Measured properties

According to lab measurements, CaMg(CO3)2 (R-3, dolomite, adiabatic, 298 K) has a bulk modulus of 94.9 GPa.
According to lab measurements, C (Fd-3m, diamond, isothermal, Reuss, from equation of state, 298 K) has a bulk modulus of 444 GPa.
In the laboratory, CdSe (bulk crystal, not nanoparticles) shows a bulk modulus of 53 GPa.
According to lab measurements, Cu0.9583Ga0.0417 has a bulk modulus of 135.7 GPa.